DFT results

r2SCAN+rVV10 gives Pd3Cu2Au4Sn (Cmmm) a total magnetization of 0.00 μB per formula unit.

r2SCAN predicts that Sc2Si3S (Cmcm) has a total magnetization of 0.00 μB per formula unit.

r2SCAN predicts that VFeSi4 (P6222) has a total magnetization of 1.00 μB per formula unit.

rVV10 gives NpPt2Ge2 (I4/mmm) (remark: not the ground state; doubtful: it relaxed to a cell whose proportions differ from the given one's by over 8%) a total magnetization of 4.16 μB per formula unit.

LDA gives L12 TiCo₃ (Pm3̄m, No. 221) a total magnetization of 0.64 μB per formula unit.

r2SCAN+rVV10 predicts that SbO(PO₄) (C2/c, No. 15) has a total magnetization of 0.00 μB per formula unit.

PBEsol predicts that triclinic CuWO₄ has a total magnetization of 0.00 μB per formula unit.

r2SCAN+U+rVV10 gives TlBiCuCl₆ (C2, No. 5) a total magnetization of 0.00 μB per formula unit.